Computed values

| Formula | Space group | Case | Functional | Fundamental gap from Hubbard-corrected r2SCAN (r2SCAN+U+V) [eV] |
|---|---|---|---|---|
| monoclinic K3Mn2P4Ta | Cm, monoclinic | element: Mn | r²SCAN+U+V (U and V by linear response) | 1.39 |
| MnCrVSe3 | Cc | element: Cr | r²SCAN+U+V (U and V by linear response) | 2.22 |